Compound; Symmetry; Method; Result
fluorite-type NbH₂; -; r2SCAN; "conventional cell volume (12 atoms) 93.85 Å³; volume per atom 7.821 Å³"
BAlP₂; R3m, No. 160; LDA; "conventional cell volume (hexagonal axes) 185.9 Å³; number of formula units Z 3"